TeS in P6<sub>3</sub>/mmc, no. 194; SCAN+rVV10 (remark: doubtful); average band velocity magnitude at E<sub>F</sub> 6.681 10⁵ m/s
LaYSn<sub>2</sub> in P4/mmm, no. 123; r2SCAN+SOC (remark: doubtful); average band velocity magnitude at E<sub>F</sub> 2.995 10⁵ m/s